Computed values

The (0001) surface plane of Mg3BN3 (P6_3/m) (film thickness 6.7 Å) was studied in WC, where its surface electron affinity χ equals 2.88 eV.
A 2D form of orthorhombic Sb2Se3 (2L) was studied in HSE06@PBE, where its surface electron affinity χ equals 4.10 eV. Experimentally, Sb2Se3 (Pnma) has a surface electron affinity of 4.15 eV.